## Ga5Pt3Sr2 in Ibam
r2SCAN meta-GGA results
plasma frequency: 3.22 eV
rms Fermi velocity: 4.66 ×10⁵ m/s
resistivity times mean free path: 23.8 ×10⁻¹⁶ Ω m²
lowest plasma frequency: 2.50 eV
highest plasma frequency: 3.75 eV
resistivity times mean free path along best axis: 18.1 ×10⁻¹⁶ Ω m²

## Sc4Rh2Cu3 in C2/m
r2SCAN meta-GGA results
plasma frequency: 3.36 eV
rms Fermi velocity: 3.61 ×10⁵ m/s
resistivity times mean free path: 17.0 ×10⁻¹⁶ Ω m²
lowest plasma frequency: 3.00 eV
highest plasma frequency: 3.94 eV
resistivity times mean free path along best axis: 13.0 ×10⁻¹⁶ Ω m²

## PdMnTe6 in R-3
r²SCAN+rVV10 results
plasma frequency: 4.07 eV
rms Fermi velocity: 5.88 ×10⁵ m/s
resistivity times mean free path: 18.7 ×10⁻¹⁶ Ω m²
lowest plasma frequency: 3.69 eV
highest plasma frequency: 4.74 eV
resistivity times mean free path along best axis: 14.8 ×10⁻¹⁶ Ω m²

## Pd15CuIn4 in P4/mmm
r2SCAN meta-GGA results
plasma frequency: 4.05 eV
rms Fermi velocity: 3.93 ×10⁵ m/s
resistivity times mean free path: 14.7 ×10⁻¹⁶ Ω m²
lowest plasma frequency: 3.55 eV
highest plasma frequency: 4.29 eV
resistivity times mean free path along best axis: 12.8 ×10⁻¹⁶ Ω m²

## palladseite (Pd17Se15)
r2SCAN meta-GGA results
plasma frequency: 1.47 eV
rms Fermi velocity: 1.97 ×10⁵ m/s
resistivity times mean free path: 52.6 ×10⁻¹⁶ Ω m²

## BiNi2Te in Pbcm
r2SCAN meta-GGA results
plasma frequency: 4.40 eV
rms Fermi velocity: 5.08 ×10⁵ m/s
resistivity times mean free path: 13.9 ×10⁻¹⁶ Ω m²
lowest plasma frequency: 4.08 eV
highest plasma frequency: 4.57 eV
resistivity times mean free path along best axis: 13.0 ×10⁻¹⁶ Ω m²

## Tb3Pd7P4 in C2/m
r2SCAN meta-GGA results
plasma frequency: 2.61 eV
rms Fermi velocity: 2.84 ×10⁵ m/s
resistivity times mean free path: 23.0 ×10⁻¹⁶ Ω m²
lowest plasma frequency: 2.20 eV
highest plasma frequency: 2.98 eV
resistivity times mean free path along best axis: 18.1 ×10⁻¹⁶ Ω m²

## BiGaCa4 in C2/c
r2SCAN meta-GGA results
plasma frequency: 2.21 eV
rms Fermi velocity: 6.34 ×10⁵ m/s
resistivity times mean free path: 71.9 ×10⁻¹⁶ Ω m²
lowest plasma frequency: 0.77 eV
highest plasma frequency: 3.55 eV
resistivity times mean free path along best axis: 32.4 ×10⁻¹⁶ Ω m²

## ordered Hf1.5Ti0.5N in Amm2
r2SCAN meta-GGA results
plasma frequency: 3.87 eV
rms Fermi velocity: 4.45 ×10⁵ m/s
resistivity times mean free path: 15.1 ×10⁻¹⁶ Ω m²
lowest plasma frequency: 2.85 eV
highest plasma frequency: 5.26 eV
resistivity times mean free path along best axis: 8.15 ×10⁻¹⁶ Ω m²

## AuAg2BaBr8 in P-1
r²SCAN+rVV10 results
plasma frequency: 1.56 eV
rms Fermi velocity: 3.09 ×10⁵ m/s
resistivity times mean free path: 67.5 ×10⁻¹⁶ Ω m²
lowest plasma frequency: 0.08 eV
highest plasma frequency: 2.69 eV
resistivity times mean free path along best axis: 22.6 ×10⁻¹⁶ Ω m²

## Al4Pd8Ca in I4/mmm
r2SCAN meta-GGA results
plasma frequency: 4.44 eV
rms Fermi velocity: 6.30 ×10⁵ m/s
resistivity times mean free path: 16.4 ×10⁻¹⁶ Ω m²
lowest plasma frequency: 4.31 eV
highest plasma frequency: 4.69 eV
resistivity times mean free path along best axis: 13.9 ×10⁻¹⁶ Ω m²

## Sn8NiCa2 in P4/mmm
r2SCAN meta-GGA results
plasma frequency: 4.53 eV
rms Fermi velocity: 7.00 ×10⁵ m/s
resistivity times mean free path: 18.2 ×10⁻¹⁶ Ω m²
lowest plasma frequency: 4.48 eV
highest plasma frequency: 4.62 eV
resistivity times mean free path along best axis: 17.1 ×10⁻¹⁶ Ω m²

## IrNiSc2 in Fm-3m
r2SCAN meta-GGA results
plasma frequency: 5.72 eV
rms Fermi velocity: 6.14 ×10⁵ m/s
resistivity times mean free path: 9.54 ×10⁻¹⁶ Ω m²

## Y2RhPtAl4 in Amm2
r2SCAN meta-GGA results
plasma frequency: 3.89 eV
rms Fermi velocity: 4.37 ×10⁵ m/s
resistivity times mean free path: 15.6 ×10⁻¹⁶ Ω m²
lowest plasma frequency: 3.15 eV
highest plasma frequency: 4.67 eV
resistivity times mean free path along best axis: 11.5 ×10⁻¹⁶ Ω m²

## Mo3BaAs3 in P6_3/m
r2SCAN meta-GGA results
plasma frequency: 1.76 eV
rms Fermi velocity: 2.07 ×10⁵ m/s
resistivity times mean free path: 35.2 ×10⁻¹⁶ Ω m²
lowest plasma frequency: 1.31 eV
highest plasma frequency: 2.41 eV
resistivity times mean free path along best axis: 19.6 ×10⁻¹⁶ Ω m²

## Pb3Cd3Th2 in Pmmm
r2SCAN meta-GGA results
plasma frequency: 5.00 eV
rms Fermi velocity: 6.94 ×10⁵ m/s
resistivity times mean free path: 14.8 ×10⁻¹⁶ Ω m²
lowest plasma frequency: 4.83 eV
highest plasma frequency: 5.22 eV
resistivity times mean free path along best axis: 13.8 ×10⁻¹⁶ Ω m²